Simulation summary

formula & space group & system & theory & remark & result \\
\hline
ScCuSrS$_3$ & Cmcm, orthorhombic & scandium-site iron (Fe$_{\mathrm{Sc}}$) & HSE06 hybrid DFT & - & trap level E$_t$ − E$_v$ (0/-1) 0.38 eV; trap depth E$_c$ − E$_t$ (0/-1) 1.50 eV \\
Eu$_2$Ca$_2$As$_2$O & I4/mmm, tetragonal & m/n superlattice, m = 1, n = 1 & HSE12s & doubtful & computed energy gap 1.05 eV \\